Task: estimate the r2SCAN+U result for monoclinic Ir₂NiO₅ (Cc).
Answer: net magnetic moment 0.00 μB per formula unit

Q: What does HLE17 give for tetragonal RhCa₂O₄ (I4/mmm)?
A: The net magnetic moment is 1.08 μB per formula unit.

Task: estimate the r²SCAN result for tetragonal MgCeSbN (P4/nmm).
Answer: net magnetic moment 0.00 μB per formula unit

Task: estimate the WC result for D03 triiron silicide.
Answer: net magnetic moment 4.86 μB per formula unit

Q: What does PBEsol give for orthorhombic PtVSi (Pnma) (remark: not the ground state)?
A: The net magnetic moment is 0.88 μB per formula unit.

Q: What does r²SCAN give for tetragonal FeMn₃Ta₂ (P4/mmm)?
A: The net magnetic moment is 0.00 μB per formula unit.

Q: What does r2SCAN+rVV10 give for trigonal SnMg₂P₂ (P-3m1)?
A: The net magnetic moment is 0.00 μB per formula unit.

Q: What does PBEsol give for cubic Mn₅Ge₃ (Im-3m) (remark: another spin order may be lower)?
A: The net magnetic moment is 4.99 μB per formula unit.